Calculations on Li<sub>2</sub>Ba<sub>3</sub>C<sub>6</sub>S<sub>4</sub> (space group R-3m) with r2SCAN+rVV10 yield a lowest optical phonon frequency at Γ of -18 cm⁻¹ and a maximum phonon frequency ω<sub>max</sub> at the Gamma point (no NAC) of 1580 cm⁻¹.
With r2SCAN+rVV10, we obtain for K<sub>2</sub>PtP<sub>2</sub> (space group Cmcm) a lowest optical phonon frequency at Γ of 35 cm⁻¹ and a highest zone-centre phonon wavenumber with the longitudinal-optical (LO) correction of 504 cm⁻¹.